Simulation summary

| crystal | symmetry | theory | result |
|---|---|---|---|
| Bi2S3 | R-3c, #167 | r²SCAN | cell volume (hexagonal axes) 834.7 Å³; number of atoms in the cell 30; volume per atom 27.82 Å³ |
| K2NiF4-type MnO4Sr2 | - | r²SCAN+U | cell volume (14 atoms) 179.3 Å³ |
| vacancy-ordered double perovskite Br6Rb2Sn | - | vdW-DF-cx | cell volume (36 atoms) 1207 Å³ |
| MgZr3 | Pmm2, #25 | EAM (force field) | cell volume (4 atoms) 89.88 Å³ |
| Na2NbO6Ta | R-3, #148 | LDA | cell volume (hexagonal axes) 344.5 Å³; number of formula units Z 3 |
| ZrV5Ga2N2 | Amm2 | PBEsol | cell volume (20 atoms) 247.4 Å³; volume per atom 12.37 Å³ |
| SSeSn | Cm, #8 | vdW-DF-C09 | cell volume (18 atoms) 436.8 Å³; volume per atom 24.27 Å³ |
| BaF4Mn | Cmc21, #36 | r²SCAN+rVV10 | cell volume (24 atoms) 371.8 Å³ |